compound & symmetry & functional & remark & result \\
\hline
BaCaHf$_2$O$_6$ & P4/mmm & GGA-PBEsol & - & unit cell volume 138.6 Å³; number of formula units Z 1; volume per atom 13.86 Å³ \\
ZrTiPd2Sn2 & P-4m2 & GGA-PBE & - & unit-cell volume 125.4 Å³; number of atoms in the cell 6 \\
GaAl$_3$As$_2$PSb & Pm & HISS & - & unit cell volume 187.9 Å³; number of formula units Z 1 \\
CrAl & Pm-3m & GGA-PBEsol & not the ground state & unit-cell volume (Z = 1) 27.07 Å³ \\